Computed values

According to DFT (r2SCAN), amorphous In78Ga16Zn6 oxide (remark: a learned potential made the glass) has a static dielectric constant ε0 of 15.701.
At the DFT (r2SCAN) level, a-TiGaOx (Ti:Ga = 66:34) (remark: a learned potential made the glass) shows a static dielectric constant ε0 of 23.021.
According to DFT (r2SCAN), a-HfZrTaAlOx (Hf:Zr:Ta:Al = 33:31:21:15) (remark: a learned potential made the glass) has a static dielectric constant ε0 of 19.514.
At the DFT (r2SCAN) level, amorphous Si55Ca18Mg18Al9 oxynitride with 52% N (remark: a learned potential made the glass) shows a static dielectric constant ε0 of 9.61.
According to DFT (r2SCAN), amorphous silicon barium oxide (Ba/(Si+Ba) = 0.1) (remark: a learned potential made the glass) has a static dielectric constant ε0 of 5.061.
At the DFT (r2SCAN) level, amorphous Si82C13H5 at 2.336 g/cm³ (remark: a learned potential made the glass) shows a static dielectric constant ε0 of 15.728.
At the DFT (r2SCAN) level, a-Ge–Si–S (28 at.% Ge, 39 at.% Si and 33 at.% S) (remark: a learned potential made the glass) shows a static dielectric constant ε0 of 12.510.
According to DFT (r2SCAN), amorphous Hf88Al7Si5 oxide (remark: a learned potential made the glass) has a static dielectric constant ε0 of 17.1.
At the DFT (r2SCAN) level, a-Si-Al-O-N (cation ratio Si:Al = 88:12, N/(N+O) = 0.74) (remark: a learned potential made the glass) shows a static dielectric constant ε0 of 7.941.
At the DFT (r2SCAN) level, a-SnAlOx (Sn:Al = 70:30) (remark: a learned potential made the glass) shows a static dielectric constant ε0 of 12.733.
At the DFT (r2SCAN) level, amorphous hafnium silicon oxide (Si/(Hf+Si) = 0.32) (remark: a learned potential made the glass) shows a static dielectric constant ε0 of 13.115.
At the DFT (r2SCAN) level, a-AlNbTeOx (Al:Nb:Te = 34:11:55) (remark: a learned potential made the glass) shows a static dielectric constant ε0 of 14.259.
At the DFT (r2SCAN) level, amorphous tantalum niobium oxide (Ta₀.₉Nb₀.₁O₂.₅) (remark: a learned potential made the glass) shows a static dielectric constant ε0 of 18.566.
According to r2SCAN+rVV10, an amorphous solid of 15.0% As, 10.0% Si, 75.0% Te by atoms (remark: a learned potential made the glass) has a static dielectric constant ε0 of 31.1.
At the DFT (r2SCAN) level, a-Ge–Si–Te–Se (42 at.% Ge, 14 at.% Si, 27 at.% Te and 17 at.% Se) (remark: a learned potential made the glass) shows a static dielectric constant ε0 of 17.355.
At the DFT (r2SCAN) level, amorphous Sn57Ga20In17Zn6 oxide (remark: a learned potential made the glass) shows a static dielectric constant ε0 of 14.039.
At the DFT (r2SCAN) level, a-As–Se (29 at.% As and 71 at.% Se) (remark: a learned potential made the glass) shows a static dielectric constant ε0 of 10.306.
At the DFT (r2SCAN) level, amorphous tantalum silicon oxide (Si/(Ta+Si) = 0.15) (remark: a learned potential made the glass) shows a static dielectric constant ε0 of 16.558.
According to DFT (r2SCAN), a-Hf-Si-O-N (cation ratio Hf:Si = 55:45, N/(N+O) = 0.08) (remark: a learned potential made the glass) has a static dielectric constant ε0 of 11.381.
At the DFT (r2SCAN) level, a-TiBaOx (Ti:Ba = 75:25) (remark: a learned potential made the glass) shows a static dielectric constant ε0 of 22.1.
At the DFT (r2SCAN) level, a-Si-Ba-O-N (cation ratio Si:Ba = 75:25, N/(N+O) = 0.36) (remark: a learned potential made the glass) shows a static dielectric constant ε0 of 8.94.
At the DFT (r2SCAN) level, a-Sn-Ga-In-O (cation ratio Sn:Ga:In = 39:37:24) (remark: a learned potential made the glass) shows a static dielectric constant ε0 of 14.065.
At the DFT (r2SCAN) level, a-SiPGeOx (Si:P:Ge = 70:16:14) (remark: a learned potential made the glass) shows a static dielectric constant ε0 of 4.352.
At the DFT (r2SCAN) level, a-Ge–Sb–Se–S (7 at.% Ge, 35 at.% Sb, 8 at.% Se and 50 at.% S) (remark: a learned potential made the glass) shows a static dielectric constant ε0 of 18.4.